Calculated properties

monoclinic Ge<sub>3</sub>Si in C2/m, no. 12 / PET-MAD-S 1.6 (machine-learned potential) / volume of the unit cell 354.3 Å³ / number of atoms in the cell 16
rhombohedral LiScS<sub>2</sub> in R-3m, no. 166 / PBEsol / volume of the unit cell (hexagonal axes) 207.0 Å³ / number of formula units Z 3
tetragonal La<sub>8</sub>Ir<sub>5</sub>Cu in I-4, no. 82 / r2SCAN / volume of the unit cell 736.1 Å³ / number of atoms in the cell 28
orthorhombic DyMnB<sub>4</sub> in Pbam, no. 55 / r2SCAN / volume of the unit cell 232.1 Å³ / number of formula units Z 4